* CsCmW2O8 (C2/c): r²SCAN energy above the hull (EAH) 0.0 meV per atom, E_coh per atom 6.29 eV per atom, density 8.50 g/cm3, total moment μ_tot 0.00 μB per formula unit, formation energy per atom including spin-orbit coupling -2.683 eV per atom
* BaMgCoF6 (C2/c): r2SCAN+U energy above the hull (EAH) 30 meV per atom, density 4.04 g/cm3
* Ba5Y8Mn4O21 (I4/m): r2SCAN+U energy above the hull (EAH) 0.0 meV per atom, density 5.86 g/cm3
* Ca(NH3BH3)2(BH4)2 (Aea2): r2SCAN+rVV10 energy above the hull (EAH) 21 meV per atom, E_coh per atom 3.46 eV per atom, density 1.04 g/cm3
* LaAg5Cl8 (I-4): r²SCAN energy above the hull (EAH) 37 meV per atom, E_coh per atom 3.27 eV per atom, density 5.00 g/cm3
* Li2CuPa2S6 (C2/m): r²SCAN energy above the hull (EAH) 82 meV per atom, E_coh per atom 4.92 eV per atom, density 4.98 g/cm3, formation energy per atom including spin-orbit coupling -1.514 eV per atom
* K5In3F14 (P4/mnc): r²SCAN energy above the hull (EAH) 3 meV per atom, E_coh per atom 4.05 eV per atom, density 3.61 g/cm3
* magnesium thiogallate (MgGa2S4) (I-4): r²SCAN energy above the hull (EAH) 6 meV per atom, E_coh per atom 3.82 eV per atom, density 3.12 g/cm3